DFT results

Q: What does DFT-PBEsol give for CuTaN2 (I41/amd)?
A: The unit cell volume is 173.9 Å³ and the number of formula units Z is 4.

Q: What does DFT-PBEsol give for calcium hexafluorotitanate (Fm-3m)?
A: The unit cell volume is 556.2 Å³, the number of formula units Z is 4 and the volume per atom is 17.38 Å³.